Simulation summary

Crystal	Symmetry	Functional	Remark	Total spin moment per formula unit [μB]
orthorhombic Co₃Fe₃P₄	Pmm2	r2SCAN	another spin order may be lower	4.67